[PBEsol+DMFT] ZrNbW4Cr2N4 (space group I4mm): electronic heat capacity coefficient γ = 12.12 mJ/(mol K²)
[PBEsol+DMFT] NbW3 (space group Fm-3m): electronic heat capacity coefficient γ = 3.672 mJ/(mol K²)
[r2SCAN meta-GGA] CaAuIn (space group Pnma): isochoric heat capacity (50 K) = 36.6 J/(mol K), isochoric heat capacity (100 K) = 60.0 J/(mol K), isochoric heat capacity (200 K) = 70.5 J/(mol K), isochoric heat capacity (298 K) = 72.9 J/(mol K), isochoric heat capacity (600 K) = 74.4 J/(mol K), isochoric heat capacity (1000 K) = 74.7 J/(mol K)
[r2SCAN+rVV10, harmonic, at constant volume] Al1 Cd1 Sb1 Te1 (space group R3m): harmonic heat capacity at 298 K by r2SCAN = 94.0 J/(mol K)
[PBEsol+DMFT] O4 Ti2 V1(100) surface (space group Fdd2), 4.7 Å thin film: electronic heat capacity coefficient γ = 18.333 mJ/(mol K²)
[DFT (PBEsol)] CsCl-type CsI (space group Pm-3m), at 0.5 GPa: mean linear thermal expansion coefficient at 300 K = 41.05 10⁻⁶/K, mean Grüneisen parameter at 300 K = 2.036, heat capacity at constant pressure at 300 K = 53.32 J/(mol K), entropy at 298.15 K = 119.28 J/(mol K) [experimental value: CsI (CsCl structure, Pm-3m) at ambient pressure: Grüneisen parameter 2.01 (high-temperature limit); CsI (Pm-3m) at ambient pressure: heat capacity 52 J/(mol K) (300 K), standard entropy 127 J/(mol K) (298 K); CsI (cubic, Pm-3m) at ambient pressure: linear thermal expansion coefficient 50 10⁻⁶/K (single crystal)]
[PBEsol+DMFT] Ag1 Al6 Co1 (space group R3m): electronic heat capacity coefficient γ = 15.720 mJ/(mol K²)
[PBEsol+DMFT] Co2 Ga2 Sr1(100) surface (space group I4/mmm), 8.3 Å thin film: electronic heat capacity coefficient γ = 25.885 mJ/(mol K²)